Computed values

crystal  symmetry  system  functional  remark  result
BaZrO3  R-3c  Nb on Zr's site  r²SCAN with HSE06 band edges  further charges may be stable  unpaired-electron count n<sub>unp</sub> at a net charge of +1 0.00; unpaired-electron count n<sub>unp</sub> at a net charge of 0 1
NbWMo2  F-43m  -  r2SCAN  -  D(E<sub>F</sub>) with spin-orbit interaction 0.47 per eV per atom
Ga<sub>3</sub>IrCa<sub>4</sub>  Pmm2  -  r2SCAN  -  lightness (L*) 77; redness (a*) -2; CIE b* 7; metric chroma C*<sub>ab</sub> 7
cesium potassium antimonide  Fm-3m  -  r²SCAN+rVV10  -  bulk modulus B<sub>0</sub> 16 GPa